Calculated properties

KBa2Nb3O10 (P4/mmm) was studied in DFT-r2SCAN, where its energy above the hull (EAH) equals 26 meV per atom, its cohesive energy equals 6.32 eV/atom and its crystallographic density Dx equals 5.12 g/cm³.
C11H15Cl2N2O3Re (P21, monoclinic) was studied in r2SCAN+rVV10, where its energy above the hull (EAH) equals 195 meV per atom, its cohesive energy equals 4.72 eV/atom, its crystallographic density Dx equals 2.27 g/cm³ and its formation enthalpy with spin-orbit coupling equals -0.350 eV/atom.
Within r2SCAN+U, Ni3MnCr2(PO4)6 (R3) is found to have an energy above the hull (EAH) of 119 meV per atom and a crystallographic density Dx of 3.65 g/cm³.
K2Ag2GeSe4 (Fddd, orthorhombic) was studied in r2SCAN+rVV10, where its energy above the hull (EAH) equals 0.0 meV per atom, its cohesive energy equals 3.29 eV/atom and its crystallographic density Dx equals 4.63 g/cm³. As measured, K2Ag2GeSe4 (orthorhombic) has a density of 4.56 g/cm³ (X-ray density).
Within r2SCAN+U, FeAu3O6 (C2/m) is found to have an energy above the hull (EAH) of 0.0 meV per atom, a crystallographic density Dx of 9.53 g/cm³ and a formation enthalpy with spin-orbit coupling of -0.640 eV/atom.
MgSO4 (Pnma) was studied in DFT-r2SCAN, where its energy above the hull (EAH) equals 5 meV per atom, its cohesive energy equals 4.79 eV/atom and its crystallographic density Dx equals 2.93 g/cm³. In the lab, MgSO4 (Cmcm) shows a density of 2.93 g/cm³. In the lab, MgSO4 (phase not stated) shows a cohesive energy of 4.6779 eV per atom (enthalpy of atomisation at 298 K).
K3NaF6 (C2/c, monoclinic) was studied in DFT-r2SCAN, where its energy above the hull (EAH) equals 59 meV per atom, its cohesive energy equals 3.24 eV/atom and its crystallographic density Dx equals 2.27 g/cm³.
K8OI3Br3 (R-3m, rhombohedral) was studied in r2SCAN+rVV10, where its energy above the hull (EAH) equals 40 meV per atom, its cohesive energy equals 2.96 eV/atom, its crystallographic density Dx equals 2.66 g/cm³ and its formation enthalpy with spin-orbit coupling equals -1.683 eV/atom.
Within DFT-r2SCAN, Ag2Al2TeS3 (C2) is found to have an energy above the hull (EAH) of 49 meV per atom, a cohesive energy of 3.77 eV/atom, a crystallographic density Dx of 4.39 g/cm³ and a formation enthalpy with spin-orbit coupling of -0.763 eV/atom.
Within r2SCAN+rVV10, SmYGeI2 (P3m1) (remark: 4f levels left out) is found to have an energy above the hull (EAH) of 3 meV per atom, a crystallographic density Dx of 5.64 g/cm³ and a formation enthalpy with spin-orbit coupling of -1.435 eV/atom.
Within DFT-r2SCAN, RbLiBeH4 (P21/m, monoclinic) is found to have an energy above the hull (EAH) of 14 meV per atom, a cohesive energy of 2.56 eV/atom and a crystallographic density Dx of 2.02 g/cm³.
Within r2SCAN+rVV10, C9H11AlN2 (C2/m, monoclinic) is found to have an energy above the hull (EAH) of 221 meV per atom, a cohesive energy of 4.81 eV/atom and a crystallographic density Dx of 1.31 g/cm³.
Within DFT-r2SCAN, Hg3BeS4 (I-42m, tetragonal) is found to have an energy above the hull (EAH) of 50 meV per atom, a cohesive energy of 2.56 eV/atom, a crystallographic density Dx of 6.84 g/cm³ and a formation enthalpy with spin-orbit coupling of -0.447 eV/atom.
KAg2CrCl6 (R3, rhombohedral) was studied in r2SCAN+U+rVV10, where its energy above the hull (EAH) equals 51 meV per atom and its crystallographic density Dx equals 3.57 g/cm³.
Ca3AsBr3 (Pm-3m) was studied in r2SCAN+rVV10, where its energy above the hull (EAH) equals 0.0 meV per atom, its cohesive energy equals 4.07 eV/atom and its crystallographic density Dx equals 3.54 g/cm³.
Within r2SCAN+rVV10, RbNa2NbBr8 (P-1) is found to have an energy above the hull (EAH) of 110 meV per atom, a cohesive energy of 3.16 eV/atom and a crystallographic density Dx of 3.48 g/cm³.
BaIn2CrF8 (P-1, triclinic) was studied in r2SCAN+U, where its energy above the hull (EAH) equals 82 meV per atom and its crystallographic density Dx equals 4.88 g/cm³.
Within DFT-r2SCAN, CaAlAsO (P63mc, hexagonal) is found to have an energy above the hull (EAH) of 44 meV per atom, a cohesive energy of 4.92 eV/atom and a crystallographic density Dx of 3.54 g/cm³.
Within DFT-r2SCAN, MgHgS2 (R-3m, rhombohedral) is found to have an energy above the hull (EAH) of 68 meV per atom, a cohesive energy of 2.91 eV/atom, a crystallographic density Dx of 4.97 g/cm³ and a formation enthalpy with spin-orbit coupling of -0.902 eV/atom.
Within DFT-r2SCAN, CsPdP2O7 (C2, monoclinic) is found to have an energy above the hull (EAH) of 28 meV per atom, a cohesive energy of 4.80 eV/atom and a crystallographic density Dx of 3.49 g/cm³.
gadolinium tantalate (GdTaO4) (Cmc21, orthorhombic) was studied in DFT-r2SCAN, where its energy above the hull (EAH) equals 70 meV per atom, its cohesive energy equals 7.33 eV/atom, its crystallographic density Dx equals 8.42 g/cm³ and its formation enthalpy with spin-orbit coupling equals -3.439 eV/atom.
Within DFT-r2SCAN, MgInAlS4 (Imma) is found to have an energy above the hull (EAH) of 34 meV per atom, a cohesive energy of 3.98 eV/atom and a crystallographic density Dx of 3.43 g/cm³.
Within r2SCAN+U, Ca2MnO3 (I4/mmm, tetragonal) is found to have an energy above the hull (EAH) of 27 meV per atom and a crystallographic density Dx of 3.94 g/cm³.
Within DFT-r2SCAN, Ce3Am2O10 (C2/m, monoclinic) is found to have an energy above the hull (EAH) of 13 meV per atom, a cohesive energy of 6.45 eV/atom, a crystallographic density Dx of 8.90 g/cm³ and a formation enthalpy with spin-orbit coupling of -3.511 eV/atom.